[r2SCAN] Ba2Pt6SiP [R-3m]: free-carrier plasma energy without interband screening = 3.53 eV, minimum Drude plasma frequency over polarization directions = 2.16 eV, lowest volume plasmon energy Ep = 11.96 eV, fraction of incident sunlight absorbed by an opaque specimen = 48 %, daylight transmittance of a 10 nm film = 28 %, hyperbolic bandwidth = 0.00 eV
[r2SCAN+rVV10] non-crystalline Al0.54Hf0.26Si0.12Y0.08O1.69 (remark: a learned potential made the glass): dens. = 5.26 g/cm³